CsKAgAs in Ama2 by HSE06 => transverse elastic wave velocity in the polycrystal 1.230 km s⁻¹, θD from the mean sound velocity 126.3 K
HfCuSi in Pnma by r2SCAN => mean atomic volume 15.0 Å3/atom
ScTaO4 in I-4m2, -2.25% uniaxial strain along [001], other dimensions held by PBEsol => strain energy per atom 4.414 meV/atom, axial stress under uniaxial loading (tensile positive) -4.370 GPa
NbRuCoIr in F-43m by LAK => density of states N(E) averaged over approximately EF ± 0.2 eV 0.896 states/eV per atom, Fermi velocity averaged over the Fermi surface 3.552 10⁵ m/s, spin polarization ratio near the Fermi energy -8.56 %, largest on-site spin moment 1.975 μ_B